DFT results

crystal; space group; theory; volume of the conventional unit cell (hexagonal axes) [Å³]; number of formula units Z; volume per atom [Å³]
rhombohedral Y2LiCsO4; R-3m; r2SCAN; 366.2; 3; 15.26